Simulation summary

Compound; Theory; Remark; Result
orthorhombic MoO3(100) on a cubic CaSe(100) substrate; r2SCAN+rVV10; -; "work of separation 0.478 J/m2; minimum distance across the interface d_min 2.42 Å; interface dipole Δ 2.14 eV"
P-6m2 WC(11-20) on P63/mcm Nb5N6(10-12); r2SCAN+rVV10; -; "work of separation 3.24 J/m2; minimum distance across the interface d_min 2.03 Å; work function of WC minus that of Nb5N6 1.50 eV"
cubic NaCl(110) on a tetragonal Dy2O2Te(103) substrate; r2SCAN+rVV10; -; "work of separation 0.666 J/m2; minimum distance across the interface d_min 2.28 Å; interface dipole Δ -1.30 eV"
Fm-3m CdF2(111) on P-3m1 TiS2(0001); r2SCAN+rVV10; -; "work of separation 0.335 J/m2; minimum distance across the interface d_min 2.82 Å; interface dipole Δ 0.230 eV"
tetragonal NdOBr(001) on a half-Heusler TaRuSb(100) substrate; r2SCAN+rVV10; -; "work of separation 0.481 J/m2; minimum distance across the interface d_min 2.65 Å; interface dipole Δ -0.141 eV"
orthorhombic PtGe(001) on a rhombohedral KLaO2(10-14) substrate; r2SCAN+rVV10; this method failed a lab check: work of separation; work of separation 1.05 J/m2
Fm-3m NbN(100) on P63/mmc NbSe2(0001); r2SCAN+rVV10; -; "work of separation 1.63 J/m2; minimum distance across the interface d_min 2.73 Å; work function of NbN minus that of NbSe2 -2.60 eV"
cubic Li2S(111) on a zircon GdVO4(110) substrate; r2SCAN+rVV10; -; "work of separation 0.429 J/m2; minimum distance across the interface d_min 1.92 Å; interface dipole Δ -0.632 eV"
Ag(001)/fluorite-type PbF2(111) stack; r2SCAN+rVV10; this method failed a lab check: a work of adhesion's change between two substrates; "work of separation 0.59 J/m2; work of adhesion (capped at twice the metal surface energy) 0.59 J/m2; Young's contact angle 123 deg"
Pm-3m ThRh3(100) on P-62m CaAgP(10-10); r2SCAN+rVV10; this method failed a lab check: work of separation; work of separation 3.65 J/m2
orthorhombic V3B4(001) on a rhombohedral CaPdF6(01-12) substrate; r2SCAN+rVV10; this method failed a lab check: work of separation; work of separation 4.88 J/m2
body-centered cubic Na(110) on a CsCl-type TiTc(100) substrate, coincidence cell 4; r2SCAN+rVV10; -; "work of separation 1.47 J/m2; minimum distance across the interface d_min 3.08 Å; work function of Na minus that of TiTc -1.45 eV"
cubic Mo3Si(111) on a trigonal CaZn2P2(0001) substrate; r2SCAN+rVV10; this method failed a lab check: work of separation; work of separation 3.18 J/m2
cubic ZnGa2O4(111) on a hexagonal InGaO3(0001) substrate; r2SCAN+rVV10; -; "work of separation 2.54 J/m2; minimum distance across the interface d_min 1.81 Å; interface dipole Δ -0.92 eV"
Fm-3m GeTe(100) on P4/nmm BiOBr(001); r2SCAN+rVV10; -; "work of separation 0.244 J/m2; minimum distance across the interface d_min 3.54 Å; interface dipole Δ -0.0936 eV"
Pnma LaGaO3(100) on Pm-3m SrTiO3(110); r2SCAN+rVV10; -; "work of separation 3.07 J/m2; closest atomic contact across the interface 1.95 Å; interface dipole Δ 0.05 eV"